| crystal | space group | functional | result |
|---|---|---|---|
| Sc6Rh7Al16 | Fm-3m, cubic | r2SCAN+rVV10 | unit cell volume (116 atoms) 1850 Å³ |
| AgCu | P63/mmc, hexagonal | r2SCAN | unit cell volume (4 atoms) 65.92 Å³; volume per atom 16.48 Å³ |
| hexagonal gallium(III) phosphide | - | PBE | unit cell volume 83.44 Å³; number of atoms in the cell 4 |
| niobium monotelluride (NbTe) | P63/mmc, hexagonal | PET-OMat-S (machine-learned potential) | unit cell volume 96.52 Å³; number of formula units Z 2 |
| MgZn2HgTe4 | I-42m | SevenNet-l3i5 (machine-learned potential) | unit cell volume 520.5 Å³; number of formula units Z 2; volume per atom 32.53 Å³ |
| InAuO | Cmme, orthorhombic | PBEsol | unit cell volume 235.1 Å³; number of formula units Z 4; volume per atom 19.59 Å³ |
| CuGaSi2O6 | C2/c, monoclinic | r2SCAN | unit cell volume 416.0 Å³; number of atoms in the cell 40; volume per atom 10.40 Å³ |
| Hf2STe3 | P-3m1, trigonal | rev-vdW-DF2 | unit cell volume 345.9 Å³; number of formula units Z 2 |
| Sc2Hf2O7 | C2221 | HSE06 | unit cell volume 521.8 Å³; number of atoms in the cell 44 |
| monoclinic ferric phosphate | P21/c, monoclinic | PBE+U | unit cell volume (24 atoms) 345.8 Å³ |
| AgAu3Si4P4 | P63mc, hexagonal | r2SCAN | unit cell volume (Z = 2) 489.4 Å³; volume per atom 20.39 Å³ |
| Au4NF | I-4m2, tetragonal | r2SCAN | unit cell volume (12 atoms) 203.0 Å³ |
| CdZn2Te3 | P3m1, trigonal | r2SCAN | unit cell volume 369.2 Å³; number of formula units Z 2 |
| HfTaSi | I4/mmm, tetragonal | r2SCAN+rVV10 | unit cell volume 211.1 Å³; number of atoms in the cell 12 |
| NaHTi2O5 | Cm, monoclinic | PBE+D3(BJ) | unit cell volume (18 atoms) 204.8 Å³ |
| Ni2Fe3 | Immm, orthorhombic | PBE | unit cell volume (10 atoms) 114.3 Å³ |